r2SCAN run on ordered Hf0.5Zr0.5P in P63mc, #186 finished: reflectance at a wavelength of 450 nm = 41 %, reflectance at a wavelength of 550 nm = 52 %, reflectance at a wavelength of 633 nm = 53 %, reflectance at a wavelength of 650 nm = 54 %
r2SCAN run on La3Mg2Pt3In in Amm2, #38 finished: reflectance at a wavelength of 450 nm = 41 %, reflectance at a wavelength of 550 nm = 53 %, reflectance at a wavelength of 633 nm = 58 %, reflectance at a wavelength of 650 nm = 57 %
r2SCAN run on MnFeCoSb in F-43m, #216 finished: reflectance at a wavelength of 450 nm = 54 %, reflectance at a wavelength of 550 nm = 52 %, reflectance at a wavelength of 633 nm = 43 %, reflectance at a wavelength of 650 nm = 42 %
r2SCAN run on Y3NiRh in P21/m, #11 finished: reflectance at a wavelength of 450 nm = 49 %, reflectance at a wavelength of 550 nm = 54 %, reflectance at a wavelength of 633 nm = 53 %, reflectance at a wavelength of 650 nm = 54 %
r2SCAN run on Pt5Al in C2/m, #12 finished: reflectance at a wavelength of 450 nm = 62 %, reflectance at a wavelength of 550 nm = 66 %, reflectance at a wavelength of 633 nm = 68 %, reflectance at a wavelength of 650 nm = 69 %
r2SCAN run on La3Ni4Ge4 in Immm finished: reflectance at a wavelength of 450 nm = 41 %, reflectance at a wavelength of 550 nm = 43 %, reflectance at a wavelength of 633 nm = 45 %, reflectance at a wavelength of 650 nm = 46 %
r2SCAN run on Ni2SbTe in P-6m2, #187 finished: reflectance at a wavelength of 450 nm = 37 %, reflectance at a wavelength of 550 nm = 60 %, reflectance at a wavelength of 633 nm = 64 %, reflectance at a wavelength of 650 nm = 65 %
r2SCAN run on HfTiInN in P-3m1, #164 finished: reflectance at a wavelength of 450 nm = 51 %, reflectance at a wavelength of 550 nm = 54 %, reflectance at a wavelength of 633 nm = 55 %, reflectance at a wavelength of 650 nm = 55 %
r2SCAN run on Nb2V3Al in P63/mmc finished: reflectance at a wavelength of 450 nm = 58 %, reflectance at a wavelength of 550 nm = 58 %, reflectance at a wavelength of 633 nm = 60 %, reflectance at a wavelength of 650 nm = 60 %
r2SCAN run on RuIrO4 in I41md, #109 finished: reflectance at a wavelength of 450 nm = 18 %, reflectance at a wavelength of 550 nm = 22 %, reflectance at a wavelength of 633 nm = 42 %, reflectance at a wavelength of 650 nm = 44 %
r2SCAN run on Ba2AgIn in P4/mmm, #123 finished: reflectance at a wavelength of 450 nm = 51 %, reflectance at a wavelength of 550 nm = 41 %, reflectance at a wavelength of 633 nm = 46 %, reflectance at a wavelength of 650 nm = 49 %
r2SCAN run on La2PtP2 in P63/mmc finished: reflectance at a wavelength of 450 nm = 33 %, reflectance at a wavelength of 550 nm = 38 %, reflectance at a wavelength of 633 nm = 39 %, reflectance at a wavelength of 650 nm = 39 %
r2SCAN run on Mg2ZrRh2 in Cmmm, #65 finished: reflectance at a wavelength of 450 nm = 44 %, reflectance at a wavelength of 550 nm = 51 %, reflectance at a wavelength of 633 nm = 57 %, reflectance at a wavelength of 650 nm = 58 %
r2SCAN run on MgHfZr2N4 in P2/m, #10 finished: reflectance at a wavelength of 450 nm = 7 %, reflectance at a wavelength of 550 nm = 48 %, reflectance at a wavelength of 633 nm = 63 %, reflectance at a wavelength of 650 nm = 64 %
r2SCAN+rVV10 run on Bi2Nb3Se6 in P63/mcm finished: reflectance at a wavelength of 450 nm = 39 %, reflectance at a wavelength of 550 nm = 39 %, reflectance at a wavelength of 633 nm = 39 %, reflectance at a wavelength of 650 nm = 39 %
r2SCAN run on CuAg4 in P4/nmm, #129 finished: reflectance at a wavelength of 450 nm = 74 %, reflectance at a wavelength of 550 nm = 89 %, reflectance at a wavelength of 633 nm = 94 %, reflectance at a wavelength of 650 nm = 94 %
r2SCAN run on IrCu2Zn5 in I4/mmm, #139 finished: reflectance at a wavelength of 450 nm = 46 %, reflectance at a wavelength of 550 nm = 58 %, reflectance at a wavelength of 633 nm = 68 %, reflectance at a wavelength of 650 nm = 69 %
r2SCAN+rVV10 run on ScNbS4 in C2/m finished: reflectance at a wavelength of 450 nm = 33 %, reflectance at a wavelength of 550 nm = 39 %, reflectance at a wavelength of 633 nm = 42 %, reflectance at a wavelength of 650 nm = 42 %
r2SCAN run on LaCuSn2 in Cmcm, #63 finished: reflectance at a wavelength of 450 nm = 50 %, reflectance at a wavelength of 550 nm = 53 %, reflectance at a wavelength of 633 nm = 56 %, reflectance at a wavelength of 650 nm = 57 %
r2SCAN run on Hf3Ni2AuZn3 in P-62m finished: reflectance at a wavelength of 450 nm = 58 %, reflectance at a wavelength of 550 nm = 61 %, reflectance at a wavelength of 633 nm = 53 %, reflectance at a wavelength of 650 nm = 51 %
r2SCAN run on Zr2Ni3Ge in P63/mmc, #194 finished: reflectance at a wavelength of 450 nm = 54 %, reflectance at a wavelength of 550 nm = 58 %, reflectance at a wavelength of 633 nm = 59 %, reflectance at a wavelength of 650 nm = 59 %
r2SCAN run on Sr3Ca4Sn3N2 in Cmmm, #65 finished: reflectance at a wavelength of 450 nm = 38 %, reflectance at a wavelength of 550 nm = 40 %, reflectance at a wavelength of 633 nm = 36 %, reflectance at a wavelength of 650 nm = 38 %
r2SCAN run on Hf2Rh4Pd2B in I4/mmm, #139 finished: reflectance at a wavelength of 450 nm = 54 %, reflectance at a wavelength of 550 nm = 52 %, reflectance at a wavelength of 633 nm = 56 %, reflectance at a wavelength of 650 nm = 55 %
r2SCAN run on MgAu4Al in C2/m, #12 finished: reflectance at a wavelength of 450 nm = 57 %, reflectance at a wavelength of 550 nm = 63 %, reflectance at a wavelength of 633 nm = 74 %, reflectance at a wavelength of 650 nm = 76 %